VPt₃S₃Se₅ (space group Cm), ultrathin sheet, 2-layer by rVV10 -> cleaving energy 0.50 J/m2
HfTaSe₂Te₂ (space group P2/m), ultrathin sheet, number of layers: 1 by r2SCAN+D3(BJ) -> cleaving energy 0.41 J/m2